Simulation summary

DFT-HSE06 run on BiSeBr (bismuth selenobromide) (Pnma, no. 62), (101) facet, top layer Br, then Br and Bi, from the bulk band edges finished: CBM depth below vacuum = 4.3 eV